Computed values

According to PET-OMat-S+D3(BJ) (machine-learned potential), Al3Ga3TlSb7 [R3m] has a unit-cell volume (hexagonal axes) of 1262 Å³, a number of formula units Z of 3 and a volume per atom of 30.05 Å³.
At the r2SCAN+D4 level, KBr [Pm-3m] shows a unit-cell volume of 61.84 Å³ and a number of formula units Z of 1.
At the r2SCAN level, AlWNbTi [P4mm] shows a unit-cell volume of 65.84 Å³ and a number of formula units Z of 1.
According to AM05, Zr2SeS [Imma] has a unit-cell volume of 299.4 Å³ and a number of formula units Z of 4.
At the r2SCAN+rVV10 level, CuTlTe [P6_3/mmc] shows a unit-cell volume (Z = 2) of 162.8 Å³ and a volume per atom of 27.13 Å³.
At the PBEsol level, NiCo3Zr2Si4 [C222] shows a unit-cell volume (Z = 2) of 264.1 Å³ and a volume per atom of 13.21 Å³.
According to r2SCAN, La2Ac3Ni2Pd2In [P2/m] has a unit-cell volume (10 atoms) of 269.3 Å³ and a volume per atom of 26.93 Å³.
At the PBE level, Pb6Mn9La2Tb [P6/mmm] shows a unit-cell volume (18 atoms) of 401.8 Å³ and a volume per atom of 22.32 Å³.